crystal  space group  system  theory  remark  result
UPdGe  #189  -  optB88-vdW+SOC  -  density of electronic states g(E) within roughly 0.2 eV on either side of the Fermi level 1.763 states/eV per atom; largest on-site spin moment 1.960 μ_B; highest atom-resolved orbital moment m_L in absolute value 2.191 μ_B
Sr3MoO6  R-3  interstitial Na  r2SCAN, against HSE06's band edges  -  depth of the donor charge transition level from the CBM 0.98 eV; deepest defect transition level, from the nearer of the VBM and CBM 0.98 eV
ordered Sn0.5Ge0.25Si0.25As  #121  -  DFT (PBEsol)  doubtful: it relaxed to a cell whose proportions differ from the given one's by over 8%  lowest zone-center optical phonon frequency (negative if imaginary) 23.97 cm-1
Sc2GaSi  #11  -  DFT (r2SCAN)  -  Ga–Si nearest-neighbor distance 2.48 Å; Sc–Si nearest-neighbor distance 2.80 Å